* Ca₈Mn₅Ti₃O₂₃ (#25): hybrid DFT (HSE06) theoretical energy gap for one spin direction 3.37 eV
* Cr₂VO₆ (#136): hybrid DFT (HSE06) theoretical energy gap for one spin direction 2.97 eV
* LiMn3Se2S4 (P-3m1): hybrid DFT (HSE06) theoretical energy gap for one spin direction 1.44 eV